DFT results

Ca3MnN3 [P63/m] was studied in r2SCAN shifted to the HSE06 gap, where its computed offset of the absorption onset above the band gap equals 0.26 eV, its photon energy at which the direct absorption coefficient reaches 10 μm⁻¹ equals 2.06 eV, its direct contribution to the absorption coefficient at 589 nm equals 11 per μm and its η_max of an ideal 0.5 μm thick solar cell (direct transitions only) equals 21.6 %.

C40H24S2 [P-1] was studied in r2SCAN+rVV10 shifted to the HSE06 gap, where its computed offset of the absorption onset above the band gap equals 0.00 eV, its photon energy at which the direct absorption coefficient reaches 10 μm⁻¹ equals 1.28 eV and its η_max of an ideal 0.5 μm thick solar cell (direct transitions only) equals 29.8 %.

GeMoO4 [No. 109] was studied in r2SCAN+U shifted to the HSE06 gap, where its computed offset of the absorption onset above the band gap equals 0.56 eV, its photon energy at which the direct absorption coefficient reaches 10 μm⁻¹ equals 1.45 eV, its direct contribution to the absorption coefficient at 589 nm equals 14 per μm and its η_max of an ideal 0.5 μm thick solar cell (direct transitions only) equals 12.3 %.

Within r2SCAN shifted to the HSE06 gap, CaGe2S4 [No. 62] is found to have a computed offset of the absorption onset above the band gap of 0.36 eV, a photon energy at which the direct absorption coefficient reaches 10 μm⁻¹ of 2.94 eV, a direct contribution to the absorption coefficient at 589 nm of 0.00 per μm and a η_max of an ideal 0.5 μm thick solar cell (direct transitions only) of 9.6 %.

Within r2SCAN+rVV10 shifted to the HSE06 gap, S8Tl4UY3 [No. 166] is found to have a computed offset of the absorption onset above the band gap of 0.22 eV, a photon energy at which the direct absorption coefficient reaches 10 μm⁻¹ of 1.69 eV, a direct contribution to the absorption coefficient at 589 nm of 5.8 per μm and a η_max of an ideal 0.5 μm thick solar cell (direct transitions only) of 26.2 %.

F6MoNi [No. 148] was studied in r2SCAN+U shifted to the HSE06 gap, where its computed offset of the absorption onset above the band gap equals 0.19 eV, its photon energy at which the direct absorption coefficient reaches 10 μm⁻¹ equals 3.81 eV, its direct contribution to the absorption coefficient at 589 nm equals 0.00 per μm and its η_max of an ideal 0.5 μm thick solar cell (direct transitions only) equals 2.9 %.

WOF3 [P212121] was studied in r2SCAN+U shifted to the HSE06 gap, where its computed offset of the absorption onset above the band gap equals 0.86 eV, its photon energy at which the direct absorption coefficient reaches 10 μm⁻¹ equals 2.61 eV, its direct contribution to the absorption coefficient at 589 nm equals 0.66 per μm and its η_max of an ideal 0.5 μm thick solar cell (direct transitions only) equals 9.0 %.

Ca2Cs3NpSe6 [No. 12] was studied in r2SCAN+rVV10 shifted to the HSE06 gap, where its computed offset of the absorption onset above the band gap equals 0.34 eV, its photon energy at which the direct absorption coefficient reaches 10 μm⁻¹ equals 2.13 eV, its direct contribution to the absorption coefficient at 589 nm equals 6.0 per μm and its η_max of an ideal 0.5 μm thick solar cell (direct transitions only) equals 21.3 %.